First-principles data

formula  space group  system  functional  result
Ba3Sc2AmO9  P-3m1, no. 164  -  r2SCAN shifted to the HSE06 gap  long-wavelength index of refraction 2.19; clamped-ion dielectric permittivity ε(∞) 4.80; refractive index at 589 nm 2.34; birefringence Δn at long wavelengths 0.053; birefringence Δn at 589 nm 0.203; direct optical absorption onset E_onset at 1 μm⁻¹ 1.97 eV
ordered Sn0.5Ge0.5Se2  C2/m, no. 12  -1.5% biaxial strain in the (100) plane  LDA  volume 22.9 A^3/atom
Cs2PbGe  R3, no. 146  -  r²SCAN  density 4.90 g/cm³; energy relative to competing phases 12 meV atom⁻¹; cohesive energy 2.37 eV atom⁻¹
yttrium hafnate pyrochlore  -  -  r²SCAN  vibrational free energy F_vib at T = 50 K 60 meV atom⁻¹; vibrational free energy F_vib at T = 100 K 58 meV atom⁻¹; vibrational free energy F_vib at T = 200 K 46 meV atom⁻¹; vibrational free energy F_vib at T = 298 K 27 meV atom⁻¹; vibrational free energy F_vib at T = 600 K -70 meV atom⁻¹; vibrational free energy F_vib at T = 1000 K -255 meV atom⁻¹